compound; space group; theory; elastic constant (C11) [GPa]; elastic constant (C12) [GPa]; elastic constant (C13) [GPa]; elastic constant (C33) [GPa]; elastic constant (C44) [GPa]; elastic constant (C66) [GPa]
YScRh2; P4/mmm; r²SCAN; 195; 86.4; 107; 192; 44.0; 43.5